Crystal & Space group & Method & Remark & Result \\
\hline
Ni3Hf3As4 & I-43d & r2SCAN+rVV10, harmonic, at constant volume & - & harmonic phonon specific heat Cph at 298 K using the r2SCAN functional 233 J/(mol K) \\
Cu4Sb & I4/m & r2SCAN meta-GGA & - & ΔE_hull 104 meV per atom; cohesive energy (E_coh) 3.52 eV/atom; density of states at the Fermi level 0.28 per eV per atom; band-structure Sommerfeld coefficient γ_band 3.35 mJ/(mol K²); ρ 9.06 g/cm³; ΔEf with SOC 0.107 eV/atom \\
La2CoAg3Si4 & C222 & PBEsol+DMFT & not the ground state & linear specific heat coefficient γ 41.18 mJ/(mol K²) \\
ZrGe2O6 & C2/c & r2SCAN meta-GGA & - & Cv(50 K) 27.0 J/(mol K); Cv(100 K) 69.3 J/(mol K); Cv(200 K) 127.8 J/(mol K); Cv(298 K) 161.1 J/(mol K); Cv(600 K) 202.5 J/(mol K); Cv(1000 K) 216.0 J/(mol K) \\
AlAg4Mg3 & I4/mmm & r2SCAN meta-GGA & - & ΔE_hull 0.0 meV per atom; cohesive energy (E_coh) 2.71 eV/atom; density of states at the Fermi level 0.21 per eV per atom; band-structure Sommerfeld coefficient γ_band 4.00 mJ/(mol K²); ρ 6.33 g/cm³ \\
AlSrBa2O & P4/mmm & r2SCAN+rVV10 & - & ΔE_hull 65 meV per atom; cohesive energy (E_coh) 3.86 eV/atom; density of states at the Fermi level 0.35 per eV per atom; band-structure Sommerfeld coefficient γ_band 4.15 mJ/(mol K²); ρ 4.39 g/cm³ \\
Zr2RuZn & P4/mmm & PBEsol+DMFT & - & linear specific heat coefficient γ 4.580 mJ/(mol K²) \\
AuPdCo & P4/nmm & r2SCAN meta-GGA & - & ΔE_hull 53 meV per atom; cohesive energy (E_coh) 4.10 eV/atom; density of states at the Fermi level 0.70 per eV per atom; band-structure Sommerfeld coefficient γ_band 4.95 mJ/(mol K²); ρ 13.69 g/cm³; ΔEf with SOC -0.023 eV/atom \\
AgSn2Te4 & R-3m & r2SCAN+rVV10 & - & ΔE_hull 4 meV per atom; cohesive energy (E_coh) 3.07 eV/atom; density of states at the Fermi level 0.31 per eV per atom; band-structure Sommerfeld coefficient γ_band 5.11 mJ/(mol K²); ρ 6.88 g/cm³; ΔEf with SOC -0.196 eV/atom \\
Ti2BaSe5 & P21/m & PET-MAD, harmonic, on a structure that the potential relaxed and DFT didn't & - & ω_upper/ω_lower of the lowest phonon gap (MLIP, 1 if none) 1; vibrational zero-point energy calculated with a machine learning force field 25.8 meV per atom; vibrational entropy at 298 K from a machine-learning potential 321.6 J/(mol K) \\
CrAlAsO6 & P-31c & r2SCAN+U & - & ΔE_hull 98 meV per atom; density of states at the Fermi level 0.22 per eV per atom; band-structure Sommerfeld coefficient γ_band 4.68 mJ/(mol K²); ρ 5.06 g/cm³ \\
Ag4In2Ga & P3m1 & r2SCAN meta-GGA & - & ΔE_hull 82 meV per atom; cohesive energy (E_coh) 2.70 eV/atom; density of states at the Fermi level 0.31 per eV per atom; band-structure Sommerfeld coefficient γ_band 5.11 mJ/(mol K²); ρ 9.08 g/cm³ \\